Computed values

Cr₂O₇V in P1̄, #2
functional: r²SCAN+U
cell volume: 267.2 Å³
number of formula units Z: 2
volume per atom: 13.36 Å³

Cs₂O₁₀S₃ in P1̄, #2
functional: r²SCAN+rVV10
unit cell volume (30 atoms): 516.3 Å³